{"compound": "rock salt NaCl", "space_group": "Fm3̄m", "method": "PET-OMAD-S (machine-learned potential)", "volume of the unit cell (8 atoms) [Å³]": 176.6}
{"compound": "RbBaTaS₄", "space_group": "P2₁/m", "method": "r2SCAN+rVV10", "volume of the unit cell [Å³]": 430.5, "number of atoms in the cell": 14}
{"compound": "Be(N3)2", "space_group": "I-42d", "method": "r2SCAN meta-GGA", "volume of the unit cell [Å³]": 774.8, "number of formula units Z": 4, "volume per atom [Å³]": 27.67}
{"compound": "HfZrTiN3", "space_group": "P3m1", "method": "r2SCAN meta-GGA", "volume of the unit cell (Z = 2) [Å³]": 132.9}
{"compound": "CaP2O4F4", "space_group": "C2/c", "method": "r2SCAN+rVV10", "volume of the unit cell (Z = 4) [Å³]": 477.8}
{"compound": "Au3NbSe4", "space_group": "P-43m", "method": "DFT (PBE)", "volume of the unit cell [Å³]": 230.0, "number of formula units Z": 1}
{"compound": "CaBiO₂Br", "space_group": "C2/m", "method": "MACE-MPA-0 (machine-learned potential)", "volume of the unit cell (Z = 4) [Å³]": 400.8}
{"compound": "ZrAl", "space_group": "P4/mmm", "method": "MACE-MPA-0 (machine-learned potential)", "volume of the unit cell [Å³]": 38.56, "number of atoms in the cell": 2}
{"compound": "LaYSeTe", "space_group": "R3m", "method": "DFT (PBEsol)", "volume of the unit cell (hexagonal axes) [Å³]": 331.7, "number of atoms in the cell": 12}
{"compound": "Cr₃V₂O₁₀", "space_group": "P2₁/c", "method": "r2SCAN+U", "volume of the unit cell (30 atoms) [Å³]": 293.1}
{"compound": "V₂Co₃Al", "space_group": "P4/mmm", "method": "r2SCAN meta-GGA", "volume of the unit cell [Å³]": 71.24, "number of formula units Z": 1}
{"compound": "LiTiO2", "space_group": "R3m", "method": "r2SCAN meta-GGA", "volume of the unit cell (hexagonal axes, Z = 3) [Å³]": 111.4}
{"compound": "Pt₂InSn", "space_group": "P6̄m2", "method": "r2SCAN meta-GGA", "volume of the unit cell [Å³]": 81.12, "number of formula units Z": 1, "volume per atom [Å³]": 20.28}
{"compound": "Ru₃Ir₂Cu₂", "space_group": "R3̄m", "method": "MACE-MPA-0 (machine-learned potential)", "volume of the unit cell (hexagonal axes, Z = 3) [Å³]": 288.2}
{"compound": "Ba₂SrTi₃O₉", "space_group": "P3̄m1", "method": "rigid-ion Morse (force field)", "volume of the unit cell (Z = 1) [Å³]": 188.7}
{"compound": "Cd2Mg5ZnTe8", "space_group": "Amm2", "method": "r2SCAN meta-GGA", "volume of the unit cell (32 atoms) [Å³]": 1069}
{"compound": "Ru₂OBr₂Cl₄", "space_group": "Cm", "method": "r2SCAN+rVV10", "volume of the unit cell (18 atoms) [Å³]": 398.7}
{"compound": "Hg₂SeTe", "space_group": "R3̄m", "method": "DFT-LDA", "volume of the unit cell (hexagonal axes, 12 atoms) [Å³]": 291.7}
{"compound": "Cs2KLaF6", "space_group": "P21/c", "method": "r2SCAN meta-GGA", "volume of the unit cell (20 atoms) [Å³]": 453.6}
{"compound": "Cu₂ZnSiTe₄", "space_group": "I4̄2m", "method": "HSE06+D3", "volume of the unit cell [Å³]": 408.2, "number of formula units Z": 2}
{"compound": "In₂GaN₃", "space_group": "P3m1", "method": "PET-MAD-S 1.6 (machine-learned potential)", "volume of the unit cell [Å³]": 85.06, "number of formula units Z": 1}
{"compound": "chalcopyrite MgSnAs₂", "method": "r2SCAN meta-GGA", "volume of the unit cell (Z = 4) [Å³]": 442.1}
{"compound": "MgTlBiCl6", "space_group": "P312", "method": "r2SCAN+rVV10+SOC", "volume of the unit cell [Å³]": 268.6, "number of formula units Z": 1}
{"compound": "Sn₂Ge₄Te₃Se₃", "space_group": "Cm", "method": "DFT-LDA", "volume of the unit cell (24 atoms) [Å³]": 613.1}